Simulation summary

Li2ZnZr2N4 (P3m1, #156) by DFT-HSE06 → cell volume 99.81 Å³, number of atoms in the cell 9
HfZrGe2O8 (C222, #21) by DFT-PBE → unit cell volume 305.9 Å³, number of formula units Z 2
RbNa2TeF (P4/mmm, #123) by DFT-r2SCAN → cell volume (5 atoms) 129.2 Å³, volume per atom 25.84 Å³
Ba2FeSbO6 (P-3m1, #164) by DFT-r2SCAN → unit cell volume 414.0 Å³, number of atoms in the cell 30
IrAg2CuAl4 (P3m1, #156) by PET-OMat-S (machine-learned potential) → unit cell volume 128.3 Å³, number of formula units Z 1
2H-YCuO2 (P63/mmc, #194) by MACE-MPA-0 (machine-learned potential) → cell volume 127.0 Å³, number of formula units Z 2, volume per atom 15.88 Å³
Mg5PdSn (P4/mmm, #123) by DFT-r2SCAN → cell volume V 147.2 Å³, number of formula units Z 1
TiCuSn (P63/mmc) by DFT-r2SCAN → cell volume (6 atoms) 99.78 Å³
RbK3N4F2 (Cm) by r2SCAN+SOC → unit cell volume 382.2 Å³, number of formula units Z 2
InB3N3As (R3m, #160) by DFT-r2SCAN → cell volume V (hexagonal axes) 244.5 Å³, number of atoms in the cell 24, volume per atom 10.19 Å³
FeNbAs2Cl2 (P-6m2) by PBE+D3(BJ) → conventional cell volume 107.5 Å³, number of formula units Z 1
Rh3CdB (Pm-3m, #221) by DFT-PBE → conventional cell volume 70.85 Å³, number of atoms in the cell 5